Computed values

crystal  symmetry  functional  result
ordered ScSb0.5As0.25P0.25  #164  DFT-r2SCAN  cell volume V 180.1 Å³; number of atoms in the cell 8
NiCr8  #139  DFT-PBEsol  cell volume V 200.4 Å³; number of atoms in the cell 18
Fe4YSrO7  #5  PBE+U  cell volume V 361.9 Å³; number of formula units Z 2
tetragonal scheelite BVO  -  DFT-r2SCAN  cell volume V (Z = 4) 305.8 Å³
ordered Si0.5Sn0.5  #156  MACE-MPA-0 (machine-learned potential)  cell volume V (8 atoms) 219.3 Å³
Ti2S3Te  #31  r²SCAN+rVV10  cell volume V 266.9 Å³; number of formula units Z 2
Au3Sc2P4  #2  r²SCAN+rVV10  cell volume V (72 atoms) 1500 Å³; volume per atom 20.83 Å³
Th4Mg26Bi6O43  #2  r²SCAN+U  cell volume V (Z = 1) 937.7 Å³; volume per atom 11.87 Å³
2H-TaS2  P63/mmc  PBE+D3(BJ)  cell volume V (6 atoms) 110.7 Å³
Ti4GeSi7  I212121  DFT-r2SCAN  cell volume V 681.1 Å³; number of atoms in the cell 48
YNaSe2  P-3m1  DFT-PBEsol  cell volume V 101.6 Å³; number of atoms in the cell 4
ZnRbP  #187  DFT-r2SCAN  cell volume V 78.33 Å³; number of atoms in the cell 3
AgCu3Li4Sr4O8  #6  DFT-r2SCAN  cell volume V (Z = 1) 285.2 Å³; volume per atom 14.26 Å³
BiPbPd3Dy2  #160  DFT-r2SCAN  cell volume V (hexagonal axes) 465.1 Å³; number of atoms in the cell 21; volume per atom 22.15 Å³
Sb2SeTe2  #12  HSE06+D3  cell volume V (Z = 2) 304.0 Å³; volume per atom 30.40 Å³
WLa2MgO6  #148  DFT-PBE  cell volume V (hexagonal axes, Z = 3) 381.5 Å³
BiLi2Cs  #59  DFT-PBEsol  cell volume V (8 atoms) 259.0 Å³
Ta2SnTe6  C2/m  r²SCAN+rVV10  cell volume V 528.5 Å³; number of atoms in the cell 18; volume per atom 29.36 Å³
CsZn3F9  P6/mmm  DFT-r2SCAN  cell volume V (13 atoms) 183.2 Å³
MoYN2  #2  DFT-r2SCAN  cell volume V 190.1 Å³; number of atoms in the cell 16
HfMnZn2  P3m1  DFT-r2SCAN  cell volume V 189.1 Å³; number of atoms in the cell 12
Ga2Rh2Sr  #129  DFT-r2SCAN  cell volume V 189.9 Å³; number of atoms in the cell 10
Al2Ca3P4  #15  PET-OMat-S (machine-learned potential)  cell volume V 808.9 Å³; number of atoms in the cell 36
C8H21NO4Se  #2  SevenNet-l3i5+D3(BJ) (machine-learned potential)  cell volume V (Z = 2) 572.7 Å³